MgGdRbTe3 in Cmcm, #63 | r2SCAN+rVV10 | energy above hull (E_hull) 9 meV per atom | cohesion energy 3.83 eV/atom | volumetric mass density 5.04 g/cm³ | E_form (SOC) -1.416 eV/atom
Cd3MnTe4 in Pmm2 | r2SCAN+rVV10 | energy above hull (E_hull) 9 meV per atom | cohesion energy 2.70 eV/atom | volumetric mass density 5.57 g/cm³ | E_form (SOC) -0.512 eV/atom
Rb3UI2Cl6 in C2/m | r2SCAN+U | energy above hull (E_hull) 86 meV per atom | volumetric mass density 3.33 g/cm³
TcKCl5 in P-1, #2 | r2SCAN+rVV10 | energy above hull (E_hull) 51 meV per atom | cohesion energy 3.44 eV/atom | volumetric mass density 2.96 g/cm³
Pu2BaNa2O7 in I4/mmm, #139 | DFT-r2SCAN | energy above hull (E_hull) 53 meV per atom | cohesion energy 5.36 eV/atom | volumetric mass density 7.00 g/cm³
C5H8N12O5 in P-1, #2 | r2SCAN+rVV10 | energy above hull (E_hull) 467 meV per atom | cohesion energy 4.38 eV/atom | volumetric mass density 1.87 g/cm³
FeNiS4 in P21/c, #14 | DFT-r2SCAN | energy above hull (E_hull) 14 meV per atom | cohesion energy 3.98 eV/atom | volumetric mass density 4.74 g/cm³
PuSrKCl6 in P-31c, #163 | r2SCAN+U | energy above hull (E_hull) 43 meV per atom | volumetric mass density 3.16 g/cm³